Calculated properties

BaP10 (barium phosphide) in Cmc2_1
functional: r2SCAN shifted to the HSE06 gap
refractive index at 589 nm (along a): 3.51
refractive index at 589 nm (along b): 3.27
refractive index at 589 nm (along c): 3.96

La6GeTe5 in C2/m
functional: r2SCAN+rVV10
states at Fermi level with spin-orbit coupling: 0.52 per eV per atom

CoMnTe in F-43m
functional: r2SCAN
sizes of spin moments (with spin-orbit coupling, Co): 0.18 μB
sizes of spin moments (with spin-orbit coupling, Mn): 3.75 μB
net spin moment (with spin-orbit coupling): 4.00 μB per formula unit

Pb5Ti5O14 (lead titanium oxide) in P1, point defect V(Pb), 1a (0.8, 0.22, 0.41), allowed μi giving the lowest defect ΔHf
functional: r2SCAN with HSE06 band edges
remark: further charges may be stable; Its formation energy is below zero at every Fermi level, so either the crystal takes up this defect in bulk, or a competing phase that would limit it isn't listed
formation energy with Fermi level at valence band top (charge +2): -1.17 eV
formation energy with Fermi level at valence band top (charge 0): -0.18 eV
formation energy with Fermi level at valence band top (charge -2): 1.25 eV

amorphous Si76Zr24 oxide
functional: r2SCAN+rVV10
remark: a learned potential made the glass; the cells have voids
mean Born charge (O): -1.80 e
mean Born charge (Si): 3.35 e
mean Born charge (Zr): 4.38 e

GaAs0.125P0.875/AlP interface grown on Al0.625Ga0.375P(001)
functional: HSE06 + SOC
electron barrier from the first layer into the second: -0.605 eV
hole barrier from the first layer into the second: 0.706 eV
theoretical first layer's gap: 2.133 eV
theoretical second layer's gap: 2.234 eV

intermetallic MgPd4Zn2Ga in P4/mmm
functional: PBEsol
remark: doubtful: it relaxed to a cell whose proportions differ from the given one's by over 8%
density of states within about 0.4 eV of the Fermi level: 0.297 states/eV per atom

Cs2Pt3USe6 in Fmmm
functional: r2SCAN+rVV10
elastic constant (C44): 17.5 GPa
elastic constant (C55): 8.4 GPa
elastic constant (C66): 12.5 GPa

Eu2H3Br in P-3m1
functional: r2SCAN
shear modulus: 26.4 GPa
Young's modulus: 65.5 GPa
Poisson ratio: 0.24
density: 6.36 g/cm³
hydrostatic bulk modulus: 41.4 GPa
universal anisotropy index: 0.89

intermetallic BaMgGaSn2 in I-4m2
functional: r2SCAN
reflectance (450 nm): 55 %
reflectance (550 nm): 58 %
reflectance (633 nm): 57 %
reflectance (650 nm): 55 %

WSSe in Pmma, neutral point defect V(Se), 24-atom supercell, referenced to the pure elements
functional: HSE06+D3(BJ)
remark: doubtful: it includes the strain energy of another functional's geometry
defect formation energy: 3.84 eV

Na5O2(OH) in Cmc21
functional: r2SCAN+rVV10
energy of formation: -1.38 eV per atom

Fe2TeSeS2 in Pm, +3% biaxial strain in the (100) plane
functional: r2SCAN
energy relative to the unstrained cell: 22.82 meV/atom
mean in-plane stress, positive in tension: 7.253 GPa

Fe8O9(OH)6 in C2
functional: HSE06+D3
energy of formation: -1.51 eV per atom

NiTe in R-3m
functional: r2SCAN+rVV10
wavelength (dip in reflectance): 690 nm
reflectance (dip in reflectance): 65 %

Li3Be3As2P in Cmcm
functional: r2SCAN
energy of formation: -0.58 eV per atom

BaTlO6I in P312
functional: PBEsol
shear modulus (Hill average): 28.72 GPa
Young's modulus (Hill average): 76.69 GPa
elastic constant C11: 150.8 GPa
elastic constant C12: 92.60 GPa
elastic constant C13: 46.50 GPa

Hf2CrN3 (hafnium chromium nitride) in Immm, ε_biax = -1.5% in the (001) plane
functional: MACE-MPA-0 (machine-learned potential)
energy relative to the unstrained cell: 5.881 meV/atom
mean in-plane stress, positive in tension: -5.931 GPa

ordered Ga0.75Al0.25N in Cm, conduction electrons
functional: HSE06 + SOC
highest power factor over relaxation time (300 K): 2.0 ×10¹⁰ W/(m K² s)
highest power factor over relaxation time (600 K): 5.5 ×10¹⁰ W/(m K² s)
highest power factor over relaxation time (900 K): 9.8 ×10¹⁰ W/(m K² s)

Ba2AsI in R-3m
functional: HSE06
theoretical band gap: 1.88 eV

PtSe (platinum selenide) in P4_2/mmc, 300 K
functional: r2SCAN
median free path (heat carriers): 180 nm
median speed (heat carriers): 2.3 km/s
median lifetime (heat carriers): 70 ps

Au2HfTe3 (gold hafnium telluride) in C2/m
functional: r2SCAN+rVV10 shifted to the HSE06 gap
theoretical onset above band gap: 0.30 eV
onset of direct absorption at 10 per μm: 1.55 eV
direct absorption at 589 nm: 31 per μm
efficiency of an ideal solar cell 0.5 μm thick by direct absorption: 22.5 %

Ba2Mg3GaGe4 in P-4m2
functional: r2SCAN
shear modulus: 26.9 GPa
Young's modulus: 68.1 GPa
Poisson ratio: 0.27
density: 4.85 g/cm³
hydrostatic bulk modulus: 49.0 GPa

intermetallic Sc2Zr in Cmcm
functional: r2SCAN
density: 4.15 g/cm³
cohesive energy: 4.57 eV/atom
states at Fermi level: 1.242 per eV per atom